Formula	Space group	Theory	Shear modulus [GPa]	E-modulus [GPa]	Poisson's ratio ν	Volumetric mass density [g/cm^3]	Incompressibility K [GPa]	Universal anisotropic index
NaP	P212121	DFT (r2SCAN)	14.7	37.9	0.29	2.11	29.8	0.72